DFT results

Sr5Si3F (I4/mcm) | DFT (r2SCAN) | net magnetic moment: 0.11 μB/atom
KRhVS3 (P21/m) | DFT (r2SCAN) | net magnetic moment: 0.00 μB/atom
La5Rh2Ag (I4/mcm) | DFT (r2SCAN) | net magnetic moment: 0.14 μB/atom
TlMgMnBr5 (C2/c) | r2SCAN+U+rVV10 | net magnetic moment: 0.00 μB/atom
NpCo2B6 (Immm) | DFT (r2SCAN) | net magnetic moment: 0.00 μB/atom
Ca3Cu3(PO4)4 (P21/c) | DFT (r2SCAN) | net magnetic moment: 0.04 μB/atom
Sr3Ca2Pb3 (P63/mcm) | DFT (r2SCAN) (remark: the magnetic order is undecided) | net magnetic moment: 0.13 μB/atom
Ti4NiAl11 (P4mm) | DFT (r2SCAN) | net magnetic moment: 0.00 μB/atom
BeIn6As4Se4 (F-43m) | r2SCAN+rVV10 | net magnetic moment: 0.00 μB/atom
DyPtSb (I-4m2), -1% [001] uniaxial strain | rMS-RPBEl | net magnetic moment: 0.00 μB/atom
Zr3AgO (Pm-3m) | DFT (r2SCAN) | net magnetic moment: 0.07 μB/atom
Rb3Y18Sn4Se17 (Cm) | DFT (r2SCAN) | net magnetic moment: 0.00 μB/atom
Li2USnCl8 (P-1) | r2SCAN+U | net magnetic moment: 0.17 μB/atom
NaYSi4 (I-4m2) | DFT (r2SCAN) | net magnetic moment: 0.00 μB/atom
K3Cu2PdF9 (P4/mmm) | DFT (r2SCAN) | net magnetic moment: 0.00 μB/atom
NaInN (P63/mmc) | DFT (r2SCAN) | net magnetic moment: 0.00 μB/atom